Calculated properties

AgPN2 [I-42d]
functional: r²SCAN
unit cell volume (16 atoms): 176.5 Å³

Pt5Mo [#12]
functional: r²SCAN
unit cell volume (12 atoms): 182.5 Å³
volume per atom: 15.21 Å³

Pt2SbTe3 [#148]
functional: r²SCAN
unit cell volume (hexagonal axes, Z = 6): 868.0 Å³

ZnNi2Sc4 [#166]
functional: r²SCAN
unit cell volume (hexagonal axes, 21 atoms): 380.5 Å³
volume per atom: 18.12 Å³

beta-MgCl2 [#164]
functional: r²SCAN+D4
unit cell volume: 66.63 Å³
number of formula units Z: 1
volume per atom: 22.21 Å³

W2Ta [#69]
functional: PET-OMat-S (machine-learned potential)
unit cell volume (Z = 4): 201.1 Å³

In2AlN2Sb [P3m1]
functional: GGA-PBEsol
unit cell volume (12 atoms): 223.2 Å³

V3Te [#223]
functional: r²SCAN
unit cell volume: 116.7 Å³
number of atoms in the cell: 8

Al2Ga4SbPAs4 [#5]
functional: GFN1-xTB (tight binding)
unit cell volume: 569.7 Å³
number of formula units Z: 2

HfO2 [P42/nmc]
functional: r²SCAN+rVV10
unit cell volume: 65.05 Å³
number of atoms in the cell: 6

SnSiGe2 [#122]
functional: PET-MAD-S 1.6 (machine-learned potential)
unit cell volume: 395.7 Å³
number of formula units Z: 4

WHfB [#156]
functional: PET-OMat-S (machine-learned potential)
unit cell volume: 44.51 Å³
number of atoms in the cell: 3

GeSb2Se2Te2 [#44]
functional: rev-vdW-DF2
unit cell volume: 431.5 Å³
number of formula units Z: 2

Cr2CoGa [Pmma]
functional: r²SCAN
unit cell volume (80 atoms): 984.0 Å³

In2SiS5 [P21/c]
functional: r²SCAN+rVV10
unit cell volume (32 atoms): 765.4 Å³

Pd13Se2 [#2]
functional: r²SCAN
unit cell volume (15 atoms): 231.8 Å³